Simulation summary

Formula & Symmetry & Functional & Result \\
\hline
Fe3MnRh4 & P4/mmm, No. 123 & r2SCAN + SOC & magnetic anisotropy constant 0.13 MJ/m³; magnetic anisotropy energy 0.022 meV per magnetic atom; magnetic hardness parameter 0.20; bound on the energy product 234 kJ/m³; spin magnetisation 1.96 T \\
Co2Pd3Pt & C2/m, No. 12 & r2SCAN + SOC & magnetic anisotropy constant 4.12 MJ/m³; magnetic anisotropy field 13 T; magnetic hardness parameter 2.94; bound on the energy product 119 kJ/m³; spin magnetisation 0.77 T \\
Ba6O12Ru2Zn & C2/m, No. 12 & r2SCAN + SOC & magnetic anisotropy constant 0.047 MJ/m³; magnetic anisotropy energy 0.048 meV per magnetic atom \\
MnTiO3 (manganese titanate) & C2/m, No. 12 & r2SCAN + SOC & magnetic anisotropy constant 0.23 MJ/m³; magnetic anisotropy energy 0.085 meV per magnetic atom \\
IrNi4V & C2/m, No. 12 & r2SCAN + SOC & magnetic anisotropy constant 2.14 MJ/m³; magnetic anisotropy energy 0.23 meV per magnetic atom; spin magnetisation 0.14 T \\
Fe3IrRh12 & P4/mmm, No. 123 & r2SCAN + SOC & magnetic anisotropy constant -1.31 MJ/m³; magnetic anisotropy energy -0.59 meV per magnetic atom; spin magnetisation 0.22 T \\
Al5CoRu4 & P4/mmm, No. 123 & r2SCAN + SOC & magnetic anisotropy constant 0.052 MJ/m³; magnetic anisotropy energy 0.042 meV per magnetic atom \\
Mn5SiV4 & P4/mmm, No. 123 & r2SCAN + SOC & magnetic anisotropy constant -0.42 MJ/m³; magnetic anisotropy energy -0.039 meV per magnetic atom; spin magnetisation 0.37 T \\